First-principles data

With hybrid DFT (HSE06), we obtain for NbRuP in F-43m, cubic a computed lowest direct bandgap of 2.45 eV, a ρ_calc of 7.72 g/cm³ and an E_hull (compound itself excluded from the hull) of 262 meV atom⁻¹. With hybrid DFT (HSE06), we obtain for antifluorite Rb2O in Fm-3m a computed lowest direct bandgap of 3.30 eV, a computed SOC-corrected band gap of 2.64 eV, a ρ_calc of 4.00 g/cm³ and an E_hull (compound itself excluded from the hull) of -78 meV atom⁻¹. In the lab, it shows a density of 4 g/cm³ (cubic, 298 K). Calculations on KTl3U2S6 in C2/m, monoclinic with hybrid DFT (HSE06) yield a computed lowest direct bandgap of 1.96 eV. Calculations on SrSiTeO6 in P312, trigonal with HSE06+D3 yield a computed lowest direct bandgap of 5.93 eV, a computed SOC-corrected band gap of 5.73 eV, a ρ_calc of 5.02 g/cm³ and an E_hull (compound itself excluded from the hull) of -18 meV atom⁻¹. With hybrid DFT (HSE06), we obtain for In3Al5O12 in Ia-3d, cubic a computed lowest direct bandgap of 4.29 eV and a computed SOC-corrected band gap of 4.22 eV. With hybrid DFT (HSE06), we obtain for Sn2O3 in P21/c, monoclinic a computed lowest direct bandgap of 2.62 eV. Calculations on Ca2In2S5 in P-3m1, trigonal with hybrid DFT (HSE06) yield a computed lowest direct bandgap of 1.66 eV. Calculations on Hf3SnO8 in P2, monoclinic with hybrid DFT (HSE06) yield a computed lowest direct bandgap of 5.70 eV and a computed SOC-corrected band gap of 5.58 eV. With hybrid DFT (HSE06), we obtain for NiPd(BO3)2 in R-3, rhombohedral a computed lowest direct bandgap of 3.17 eV. Calculations on KNiPaS3 in Cmcm, orthorhombic with hybrid DFT (HSE06) yield a computed lowest direct bandgap of 1.54 eV, a computed SOC-corrected band gap of 1.46 eV and a computed lowest direct energy gap with spin–orbit effects of 1.46 eV. Calculations on KZnSF in P63mc, hexagonal with hybrid DFT (HSE06) yield a computed lowest direct bandgap of 3.88 eV and a computed SOC-corrected band gap of 3.86 eV. With r²SCAN+rVV10, we obtain for C26H24Cl2N8NiO10S2 in P-1 a computed lowest direct bandgap of 2.12 eV. Calculations on UTeBr in Pmmn, orthorhombic with hybrid DFT (HSE06) yield a computed lowest direct bandgap of 1.70 eV. With hybrid DFT (HSE06), we obtain for CaIn2SnCl6 in R3, rhombohedral a computed lowest direct bandgap of 3.68 eV, a computed SOC-corrected band gap of 3.64 eV and a computed lowest direct energy gap with spin–orbit effects of 3.64 eV. Calculations on Mg2WMoO6 in P1, triclinic with hybrid DFT (HSE06) yield a computed lowest direct bandgap of 1.55 eV. Calculations on Rb3LaCl6 in R-3, rhombohedral with r²SCAN+rVV10 yield a computed lowest direct bandgap of 5.49 eV. With hybrid DFT (HSE06), we obtain for MgVO3 in Cmcm, orthorhombic a computed lowest direct bandgap of 4.24 eV. With hybrid DFT (HSE06), we obtain for K4UO5 in P-1 a computed lowest direct bandgap of 4.17 eV, a computed SOC-corrected band gap of 3.85 eV, a ρ_calc of 4.34 g/cm³ and an E_hull (compound itself excluded from the hull) of -38 meV atom⁻¹. Calculations on Ba2NF in R3m, rhombohedral with hybrid DFT (HSE06) yield a computed lowest direct bandgap of 2.48 eV and a computed SOC-corrected band gap of 2.39 eV. With hybrid DFT (HSE06), we obtain for Na3Sm2TmS6 in C2/m (remark: 4f levels left out) a computed lowest direct bandgap of 3.51 eV. Calculations on CsLiSeO3·2H2O in Cm, monoclinic with hybrid DFT (HSE06) yield a computed lowest direct bandgap of 6.28 eV and a computed SOC-corrected band gap of 5.91 eV. Calculations on KLi2Al3AsP3 in Imm2, orthorhombic with hybrid DFT (HSE06) yield a computed lowest direct bandgap of 1.07 eV. Calculations on Nb2Co2InSb in P-4m2, tetragonal with hybrid DFT (HSE06) yield a computed lowest direct bandgap of 0.63 eV. With hybrid DFT (HSE06), we obtain for LaIrO3 in Pnma, orthorhombic a computed lowest direct bandgap of 2.34 eV, a ρ_calc of 10.01 g/cm³ and an E_hull (compound itself excluded from the hull) of 27 meV atom⁻¹. With hybrid DFT (HSE06), we obtain for FrCr(SeO4)2 in R-3, rhombohedral a computed lowest direct bandgap of 4.81 eV and a computed SOC-corrected band gap of 4.79 eV. With GW (G₀W₀@r²SCAN), we obtain for LiAlMo2O8 in P-1, triclinic a computed lowest direct bandgap of 6.29 eV, a spectral weight of the quasiparticle peak at the VBM of 0.76, a QP weight at the CBM of 0.79, a computed SOC-corrected band gap of 6.26 eV and a computed lowest direct energy gap with spin–orbit effects of 6.29 eV. Calculations on Cu2MgGeTeSe3 in Cm, monoclinic with hybrid DFT (HSE06) yield a computed lowest direct bandgap of 1.05 eV. With hybrid DFT (HSE06), we obtain for Rb3ZrS3 in C2/m, monoclinic a computed lowest direct bandgap of 1.05 eV and a computed SOC-corrected band gap of 0.86 eV. With r²SCAN+D4, we obtain for GeSiAs in R-3m, rhombohedral a computed lowest direct bandgap of 0.51 eV. Calculations on La3Ge6N11 in P4bm with hybrid DFT (HSE06) yield a computed lowest direct bandgap of 4.28 eV and a computed SOC-corrected band gap of 4.25 eV. Calculations on Bi4Ga2S9 in P-3c1, trigonal with HSE06+D3 yield a computed lowest direct bandgap of 1.10 eV, a ρ_calc of 6.04 g/cm³ and an E_hull (compound itself excluded from the hull) of 148 meV atom⁻¹. Calculations on Sr5Co2F16 in Ccce, orthorhombic with hybrid DFT (HSE06) yield a computed lowest direct bandgap of 4.18 eV.